With PBE, we obtain for K2CdO2 (I4/mmm) a density of 3.30 g/cm^3 and a cohesive energy per atom of 2.88 eV atom⁻¹. Calculations on Mg2ZnAs2 (P3m1) with HSE06 yield a volume per atom of 20.2 Å^3/atom. Calculations on WSe2 with 10^20.7 niobium dopant atoms per cubic centimetre, synthesized at 1100 °C with the anion share set to 0.45 with HSE06 defect energies with mass action yield a log₁₀ of the free-hole density nh in cm⁻³ of 20.70, a log₁₀ of the solute saturation concentration in cm⁻³ of 21.03 and a supersaturation (μ − μ_sat) of -0.228 eV. Calculations on Ga4SnTeSe3 (Pnma) with r²SCAN+rVV10 yield a ΔEf of -0.51 eV atom⁻¹.